First-principles data

According to r²SCAN+rVV10, CsO8P2Ta in P2_1/m has a magnetization M of 0.0 μ_B/atom.

At the DFT-r2SCAN level, O6RuScSr2 in P2_1/c shows a magnetization M of 0.0 μ_B/atom.

According to DFT-r2SCAN, Se2SnTa in P-6m2 has a magnetization M of 0.0 μ_B/atom.

At the DFT-r2SCAN level, Si2Th3 in P4/mbm shows a magnetization M of 0.0 μ_B/atom.

At the DFT-r2SCAN level, AlIr2La in R-3m shows a magnetization M of 0.0 μ_B/atom.

According to DFT-r2SCAN, BBeRe in Pnma has a magnetization M of 0.0 μ_B/atom.

According to r²SCAN+U, F4HgV in C2/m (remark: the magnetic order is undecided) has a magnetization M of 0.3 μ_B/atom.

According to DFT-r2SCAN, Cu2Hf5S12 in R-3m has a magnetization M of 0.0 μ_B/atom.